Calculated properties

r²SCAN run on CuAu [C2/m] finished: Cu 3d PDOS at EF (states/eV/Cu atom) = 0.093, Au 5d PDOS at EF (states/eV/Au atom) = 0.068